Calculated properties

crystal & symmetry & case & method & result \\
\hline
monoclinic BaPbAs & P2$_1$/m, monoclinic & - & r2SCAN & V/N 34.1 Å³ per atom \\
tetragonal BaCaSe$_2$ & P4/nmm, tetragonal & - & HSE06 & calculated E$_g$ 2.69 eV \\
rhombohedral Sr$_3$SF$_3$ & R$\bar{3}$, rhombohedral & - & r2SCAN & ω$_{LO}$,max 339 cm-1 \\
RbMgScCl6 & P-31c & - & r²SCAN+rVV10 & square root of the per-axis mean-square displacement (MSD) of Rb at 298 K 0.174 angstrom; square root of the per-axis mean-square displacement (MSD) of Mg at 298 K 0.159 angstrom; square root of the per-axis mean-square displacement (MSD) of Sc at 298 K 0.153 angstrom; square root of the per-axis mean-square displacement (MSD) of Cl at 298 K 0.195 angstrom \\
orthorhombic CuTcO$_4$ & Cmcm, orthorhombic & - & r2SCAN & stiffness matrix element C$_{11}$ 119 GPa; stiffness matrix element C$_{12}$ 41.0 GPa; stiffness matrix element C$_{13}$ 29.1 GPa; stiffness matrix element C$_{22}$ 81.3 GPa; stiffness matrix element C$_{23}$ 21.1 GPa; stiffness matrix element C$_{33}$ 46.7 GPa \\
MoGeO2 & C2/m & - & HSE06 & heat of formation -1.11 eV/atom \\
Cd(SH)₂ & P1̄ & - & r²SCAN+rVV10 & hull distance 28 meV atom⁻¹; E$_{coh}$ 2.82 eV/atom; ρ 3.23 g/cc \\
monoclinic TaPtS$_4$ & P2/m, monoclinic & pressure: 2 GPa & rVV10 & calculated E$_g$ 0.00 eV \\
monoclinic Hg(AsF$_6$)Cl & C2, monoclinic & - & r2SCAN & calculated smallest direct band-gap energy E$_g$,dir 2.78 eV; calculated E$_g$^SOC 2.62 eV \\
tetragonal ZnAl$_2$ & I4/mmm, tetragonal & - & r2SCAN & per-atom electron population of the occupied Zn(3d) states 9.9; band center ε_3d − E$_F$ of occupied Zn states -7.94 eV; per-atom electron population of the occupied Al(3p) states 2.4; band center ε_3p − E$_F$ of occupied Al states -4.50 eV \\
monoclinic KNa$_3$Au$_2$Sb$_2$ & Pm, monoclinic & - & r²SCAN+rVV10 shifted to the HSE06 gap & long-wavelength limit of the optical refractive index n$_∞$ 3.40; electronic contribution to the dielectric constant 11.6; refractive index n (λ = 589 nm) 3.94; long-wavelength Δn 1.279; Δn at 589 nm 2.529; direct absorption onset at α = 1 μm⁻¹ 1.22 eV \\
cubic Ca$_6$Ga$_2$NF & Fm$\bar{3}$m, cubic & - & r2SCAN & per-atom electron population of the occupied Ga(4s) states 1.6; band center ε_4s − E$_F$ of occupied Ga states -5.56 eV; per-atom electron population of the occupied Ga(4p) states 3.5; band center ε_4p − E$_F$ of occupied Ga states -0.86 eV; per-atom electron population of the occupied N(2p) states 4.9; band center ε_2p − E$_F$ of occupied N states -2.78 eV \\